Computed values

tetragonal FeSi2 was studied in r2SCAN, where its CIELAB lightness L* equals 73, its b* value equals 2 and its C* value in CIELAB color space equals 2.
Within r2SCAN, Al6Ga3Co2Ba (P6/mmm) is found to have an electronic density of states at the Fermi level N(EF) of 0.14 per eV per atom.
Within HSE06 with spin–orbit coupling, holes in the valence band of BiSrBaSbO6 (R3) is found to have a Seebeck coefficient α for a doping density of 1e+18/cm³ at 600 K of 711 μV K⁻¹, a Seebeck coefficient α for a doping density of 1e+19/cm³ at 600 K of 513 μV K⁻¹, a Seebeck coefficient α for a doping density of 1e+20/cm³ at 600 K of 315 μV K⁻¹ and a Seebeck coefficient α for a doping density of 1e+21/cm³ at 600 K of 123 μV K⁻¹.
TiCr2B2 (I4/mmm) was studied in r2SCAN, where its V/N equals 9.9 Å^3/atom.
The H_{i} defect in B20 RuGe (in the growth that favours it most) was studied in r2SCAN with HSE06 band edges (remark: further charges may be stable), where its formation energy with the Fermi level at midgap equals 1.24 eV.
Al2Pd6Sr3 (Im-3m) was studied in r2SCAN, where its heat of formation equals -0.72 eV atom⁻¹.
Within r2SCAN with HSE06 band edges, the Va_{O} defect in krieselite (Al2GeO4F2) (site 4c at 0.03 0.25 0.28) (remark: further charges may be stable) is found to have a (0/2+) transition level above the valence band of 2.49 eV and a (0/2+) transition level below the conduction band of 3.98 eV.
Within r2SCAN, Al18W2Mg3 (Fd-3m) is found to have a number of 5d electrons per tungsten atom in filled states of 5.6, a band center ε_5d − EF of occupied W states of -3.09 eV, a number of 3p electrons per aluminum atom in filled states of 2.2 and a band center ε_3p − EF of occupied Al states of -4.27 eV.
Pm-3n V3Sb(100) on Pbca HfO2(001) was studied in r2SCAN+rVV10, where its shortest nearest-neighbor distance across the interface equals 1.93 angstrom and its interface dipole barrier equals -1.38 eV.
Within r2SCAN with HSE06's shift, amorphous 38.9Bi2O3-37.5ZrO2-23.6ZnO (mol%) (remark: a learned potential made the glass) is found to have a theoretical Tauc gap of 3.334 eV and a n (λ = 633 nm) of 2.362.
Within r2SCAN, PdBaH4 (Cmcm) is found to have a wavelength at the reflectance minimum of 420 nm and a R at the reflectance dip of 13 %.
Within r2SCAN, Al2Co8TaW (P3m1) is found to have a magnetic moment per atom of 1.04 Bohr magnetons per atom.